DFT results

[MACE-MPA-0 (machine-learned potential)] Zr2RuCo3 (R-3m) (remark: without LO-TO splitting): top optical phonon = 268 cm⁻¹
[DFT-r2SCAN] CdAl4O7 (C2/c) (remark: without LO-TO splitting): top optical phonon = 926 cm⁻¹
[r²SCAN+D3(BJ)] W4S7Te (P3m1) (remark: without LO-TO splitting): top optical phonon = 437 cm⁻¹
[DFT-PBEsol] CaAuZn2Si (I4mm) (remark: without LO-TO splitting): top optical phonon = 342 cm⁻¹
[r²SCAN+D3(BJ)] TiTe3 (P21/m) (remark: without LO-TO splitting): top optical phonon = 258 cm⁻¹
[DFT-r2SCAN] Ti2W3 (R-3m) (remark: without LO-TO splitting): top optical phonon = 276 cm⁻¹
[r²SCAN+rVV10] MgIn2S4 (I-42m) (remark: without LO-TO splitting): top optical phonon = 350 cm⁻¹
[DFT-PBEsol] Ca5Ag4Zn (P4/mmm) (remark: without LO-TO splitting): top optical phonon = 190 cm⁻¹
[DFT-PBEsol] Fe2RuGa3 (P4/mmm) (remark: without LO-TO splitting): top optical phonon = 254 cm⁻¹
[PET-OMat-S+D3(BJ) (machine-learned potential)] Mg3BeSe2Te2 (R3m) (remark: without LO-TO splitting): top optical phonon = 472 cm⁻¹
[PET-OMAD-S (machine-learned potential)] Pd3In (Pmm2) (remark: without LO-TO splitting): top optical phonon = 209 cm⁻¹
[DFT-r2SCAN] Ba2In2O5 (Ima2), -1.2% uniaxial strain along [100] (remark: without LO-TO splitting): top optical phonon = 637 cm⁻¹
[r²SCAN+rVV10] BaSe2F10 (C2/c) (remark: without LO-TO splitting): top optical phonon = 650 cm⁻¹
[SevenNet-l3i5 (machine-learned potential)] AgCuCdSiTe4 (I-4), biaxially strained by +2% in the (110) plane (remark: without LO-TO splitting): top optical phonon = 316 cm⁻¹
[BLYP+D3] CsKBr2 (R-3m), P = 2 GPa (remark: without LO-TO splitting): top optical phonon = 135 cm⁻¹
[PET-OMAD-S (machine-learned potential)] L12 TiAl3 (remark: without LO-TO splitting): top optical phonon = 337 cm⁻¹
[DFT-r2SCAN] chalcopyrite BeSiAs2 (I-42d) (remark: without LO-TO splitting): top optical phonon = 554 cm⁻¹
[DFT-PBEsol] Cs2ZnCl2Br2 (I4/mmm) (remark: without LO-TO splitting): top optical phonon = 184 cm⁻¹
[DFT-HSE06] CrB-type YGe (Cmcm), +0.8% biaxial strain in the (001) plane (remark: without LO-TO splitting): top optical phonon = 208 cm⁻¹
[DFT-r2SCAN] SrPd2F8 (C2/m) (remark: without LO-TO splitting): top optical phonon = 595 cm⁻¹
[DFT-r2SCAN] CsK2Rb2F5 (C2/m) (remark: without LO-TO splitting): top optical phonon = 248 cm⁻¹
[PET-MAD-S 1.6+D3(BJ) (machine-learned potential)] Rb4AlGa3Si2Ge2 (Imm2), +0.8% [001] uniaxial strain (remark: without LO-TO splitting): top optical phonon = 439 cm⁻¹
[DFT-r2SCAN] Ag2In2SeS3 (C2) (remark: without LO-TO splitting): top optical phonon = 318 cm⁻¹
[DFT-r2SCAN] NiAs-type MgSe (P63/mmc) (remark: without LO-TO splitting): top optical phonon = 374 cm⁻¹